DFT results

Co4Ti3Ni (space group #229) by PBEsol => unit cell volume 189.4 Å³, number of formula units Z 2
R8 Si by RPBE => unit-cell volume (hexagonal axes) 446.4 Å³, number of atoms in the cell 24